DFT results

r2SCAN+rVV10 gives amorphous Si50Al25P25 oxide (remark: a learned potential made the glass) a 300 K min. thermal conductivity (Cahill-Pohl) of 1.0 W/m-K, a Cahill-Pohl minimum thermal conductivity at high temperature of 1.2 W/m-K, a longitudinal wave velocity of 5.58 km s⁻¹ and a transverse speed of sound of 3.41 km s⁻¹.

PBEsol gives the (100) LaAu₂Zn₂ surface in I4/mmm, #139 (6.1 Å thick) a vacuum work function of 3.7 eV.

HSE06 predicts that rhombohedral FeF₃ has a theoretical Eg (direct) of 5.45 eV.

r2SCAN gives La₄RhIn₁₂ in Im3̄m, #229 a ħω_p (intraband, unscreened) of 3.39 eV, a ħω of the lowest plasmon of 12.00 eV, a Q_LSP (−ε′/ε″) at 633 nm of 0.37, a solar absorptance of an opaque sample of 35 %, a VLT (10 nm film) of 19 % and a ⟨ε2^inter⟩ (800–2500 nm) of 47.

r2SCAN gives Tl₂SrNb₆Cl₁₈ in R3̄, #148 an atomic volume of 25 Å³ per atom.

r2SCAN predicts that Y₂Cu₂O₂SeS in P4mm, #99 has a powder d_eff of 0.95 pm/V, a maximum second-order NLO coefficient d for co-polarized fundamental and SH waves of 1.22 pm/V and a Miller δ of 0.005 pm/V.

r2SCAN gives V₄Pd₅ in I4/mmm, #139 a largest site-resolved magnetic moment of 1.54 μB, a net magnetization of 0.00 T, an unsigned degree of spin polarisation at EF of 0.00 % and a FM stabilisation energy against the most favourable competing order of -47 meV per magnetic atom.

PET-OMat-S (machine-learned potential) predicts that RuIrCo in P3m1 (at 8 GPa) has an atomic volume of 13 Å³ per atom.

r2SCAN predicts that YPt₃B in P2₁/m, #11 has an Im ε_inter at ħω = 3 eV of 16 and an Im ε_inter at ħω = 5 eV of 8.7.

r2SCAN+U gives InCr(BF4)2 in C2/m a n(In 5s) per atom summed over filled states of 1.7, an occupied In 5s band center relative to the Fermi level of -4.34 eV, a n(In 5p) per atom summed over filled states of 0.6, an occupied In 5p band center relative to the Fermi level of -4.44 eV, a n(Cr 3d) per atom summed over filled states of 4.7 and an occupied Cr 3d band center relative to the Fermi level of -1.47 eV.

HSE06 predicts that Mg on B's site in h-BN in P63/mmc (remark: shallow levels aren't counted) has a q_max (most positive stable charge) of 1 e and a lowest stable q of -1 e.

PBEsol gives the (022̄1) TiNb₄Mo₃ surface in R3̄m, #166 a vacuum work function of 3.9 eV.

HSE06 gives PbF₄ in I4/mmm, #139 a theoretical Eg (1L) of 4.57 eV.

r2SCAN gives KLiPbF₆ in P3̄1c, #163 an energy above hull (E_hull) of 16 meV/atom, a cohesive energy per atom of 3.78 eV/atom, a crystallographic density Dx of 4.15 g/cm3 and a formation energy per atom including spin-orbit coupling of -2.581 eV/atom.

r2SCAN+U+rVV10 gives Tl₂SrCrCl₆ in P1̄, #2 a barycentre of the filled part of the Cl 3p band referenced to the valence band edge Ev of -3.55 eV.

HSE06 predicts that PtAuIn₂ in P3̄m1, #164 has a lowest Γ-point phonon frequency excluding acoustic modes (imaginary reported as negative) of 82.48 1/cm.

HSE06 predicts that RbPd(SO4)2 in P-1 has a theoretical Eg (direct) of 1.22 eV.

r2SCAN+U gives spinel MgCo₂O₄ (remark: without LO-TO splitting) a maximum zone-center phonon frequency (no LO-TO splitting) of 727 1/cm.

r2SCAN gives Mg₂RhPt₃Si₄ in P4̄m2, #115 an atomic volume of 16 Å³ per atom.

HSE06 predicts that Mn₃Fe₂O₈ in C2/m, #12 has a theoretical bandgap of 1.0 eV.

r2SCAN predicts that Hf3FeAl12 in P4/mmm has an asymptotic Curie temperature of -498 K.

r2SCAN with HSE06 band edges gives the Se_Ga defect in chalcopyrite AgGaSe₂ in I4̄2d, #122 (at the chemical potential limit most favorable to the defect) a defect formation enthalpy with the Fermi energy at midgap of 1.62 eV.

r2SCAN gives ordered Hf₀.₅Ti₀.₅Pd₇ in P4/mmm, #123 a bandwidth of hyperbolic dispersion of 0.00 eV and a ⟨ε2^inter⟩ (800–2500 nm) of 42.

PBEsol gives Fe₃Cu₃Sb₂As in P6̄, #174 (remark: not the ground state) a lowest Γ-point phonon frequency excluding acoustic modes (imaginary reported as negative) of -25.93 1/cm.